Formula & Symmetry & Method & Surface ionization energy [eV] \\
\hline
B2 O6 Sr1 Zr1(01-12) slab & R-3 & r²SCAN & 7.50 \\